## β-MnO2 (P42/mnm)
r2SCAN+U results
energy above the hull (EAH): 0.0 meV per atom
crystallographic density D_x: 5.21 g/cm³
measured: density 5.026 g/cm³ (pyrolusite, specific gravity)

## monoclinic K2Zr6O13 (C2/m, no. 12)
r2SCAN results
energy above the hull (EAH): 35 meV per atom
crystal binding energy relative to isolated atoms: 6.90 eV/atom
crystallographic density D_x: 4.22 g/cm³

## SrTi4O8 (C2/m)
r2SCAN+U results
energy above the hull (EAH): 89 meV per atom
crystallographic density D_x: 3.64 g/cm³

## cubic K2HfBr6 (Fm-3m, no. 225)
r2SCAN+rVV10 results
energy above the hull (EAH): 17 meV per atom
crystal binding energy relative to isolated atoms: 3.75 eV/atom
crystallographic density D_x: 4.25 g/cm³
formation energy with SOC: -1.806 eV/atom

## Fr2Cu3ZrF12 (R-3m)
r2SCAN results
energy above the hull (EAH): 0.0 meV per atom
crystallographic density D_x: 5.18 g/cm³
formation energy with SOC: -2.750 eV/atom

## K3Lu2As3 (P21/m)
r2SCAN+rVV10 results
energy above the hull (EAH): 129 meV per atom
crystal binding energy relative to isolated atoms: 3.60 eV/atom
crystallographic density D_x: 4.26 g/cm³

## triclinic C20H30Cl2O2P2Pt (P-1, no. 2)
r2SCAN+rVV10 results
energy above the hull (EAH): 99 meV per atom
crystal binding energy relative to isolated atoms: 4.56 eV/atom
crystallographic density D_x: 1.94 g/cm³
formation energy with SOC: -0.247 eV/atom

## monoclinic YFeO3 (C2/m, no. 12)
r2SCAN+U results
energy above the hull (EAH): 121 meV per atom
crystallographic density D_x: 4.96 g/cm³
measured: YFeO3 (perovskite, Pnma): density 5.667 g/cm³ (from unit-cell volume)

## rhombohedral Sr2HgIrO6 (R-3, no. 148)
r2SCAN results
energy above the hull (EAH): 46 meV per atom
crystal binding energy relative to isolated atoms: 4.51 eV/atom
crystallographic density D_x: 7.87 g/cm³
formation energy with SOC: -1.696 eV/atom

## triclinic PbInTiI6 (P1, no. 1)
r2SCAN+U+rVV10 results
energy above the hull (EAH): 56 meV per atom
crystallographic density D_x: 5.25 g/cm³
formation energy with SOC: -0.685 eV/atom

## monoclinic TlRhF4 (C2/c, no. 15)
r2SCAN results
energy above the hull (EAH): 0.0 meV per atom
crystal binding energy relative to isolated atoms: 3.74 eV/atom
crystallographic density D_x: 7.15 g/cm³
formation energy with SOC: -1.868 eV/atom

## monoclinic KCuAsCl6 (C2, no. 5)
r2SCAN+rVV10 results
energy above the hull (EAH): 65 meV per atom
crystal binding energy relative to isolated atoms: 2.91 eV/atom
crystallographic density D_x: 2.70 g/cm³

## KGeTaS5 (P-1)
r2SCAN results
energy above the hull (EAH): 0.0 meV per atom
crystal binding energy relative to isolated atoms: 4.42 eV/atom
crystallographic density D_x: 3.71 g/cm³
formation energy with SOC: -0.988 eV/atom

## rhombohedral HfNb3(PO4)6 (R3, no. 146)
r2SCAN results
energy above the hull (EAH): 0.0 meV per atom
crystal binding energy relative to isolated atoms: 6.06 eV/atom
crystallographic density D_x: 3.45 g/cm³
formation energy with SOC: -2.706 eV/atom

## tetragonal CsLu(BH4)4 (I41/a, no. 88)
r2SCAN results
energy above the hull (EAH): 0.0 meV per atom
crystal binding energy relative to isolated atoms: 3.42 eV/atom
crystallographic density D_x: 2.34 g/cm³

## triclinic C12H12Cl4N10Zn (P-1, no. 2)
r2SCAN+rVV10 results
energy above the hull (EAH): 266 meV per atom
crystal binding energy relative to isolated atoms: 4.64 eV/atom
crystallographic density D_x: 1.80 g/cm³